Calculated properties

When the elpasolite Cs2NaYCl6 (1 0 0) surface (outermost layer a half-occupied layer of Cs2Cl2, subsurface NaYCl4) is calculated with r2SCAN+rVV10, the shift of the outer Cl atoms toward the vacuum, relative to the slab midplane is 0.09 angstrom and the shift of the outer Cs atoms toward the vacuum, relative to the slab midplane is -0.35 angstrom.
When the MgPd3Al2 (0 0 1) surface [No. 123] (outermost layer a half-occupied layer of Mg, subsurface Pd) is calculated with DFT-r2SCAN, the shift of the outer Mg atoms toward the vacuum, relative to the slab midplane is -0.26 angstrom.
When the (100) surface of CsMnHP3O10 [C2] (ending in half a plane of O over P, O, half a plane of O and O) is calculated with r2SCAN+U, the shift of the outer O atoms toward the vacuum, relative to the slab midplane is 0.02 angstrom.
When the ordered LaAs0.25P0.75 (1 1 0) surface [No. 65] (outermost layer a half-occupied layer of AsP, subsurface 2 La) is calculated with r2SCAN+rVV10, the shift of the outer P atoms toward the vacuum, relative to the slab midplane is -0.40 angstrom and the shift of the outer As atoms toward the vacuum, relative to the slab midplane is -0.25 angstrom.